{"compound": "PdCeSb2", "space_group": "P4/nmm, #129", "method": "r2SCAN meta-GGA", "G [GPa]": 31.5, "E [GPa]": 80.7, "Poisson coefficient": 0.28, "ρ [g/cm3]": 8.16, "B [GPa]": 60.9, "universal elastic anisotropy (AU)": 0.02}
{"compound": "Pd2Ni2Ti2ZrAs4", "space_group": "Pm, #6", "method": "r2SCAN meta-GGA", "G [GPa]": 63.6, "E [GPa]": 166, "Poisson coefficient": 0.30, "ρ [g/cm3]": 7.65, "B [GPa]": 141, "universal elastic anisotropy (AU)": 0.12}
{"compound": "CaHfZrIr2", "space_group": "I-4m2", "method": "r2SCAN meta-GGA", "G [GPa]": 34.3, "E [GPa]": 94.5, "Poisson coefficient": 0.38, "ρ [g/cm3]": 10.4, "B [GPa]": 128, "universal elastic anisotropy (AU)": 0.55}
{"compound": "Cr3NiS6", "space_group": "R-3, #148", "method": "r2SCAN meta-GGA", "G [GPa]": 38.7, "E [GPa]": 98.0, "Poisson coefficient": 0.27, "ρ [g/cm3]": 4.01, "B [GPa]": 68.5, "universal elastic anisotropy (AU)": 0.42}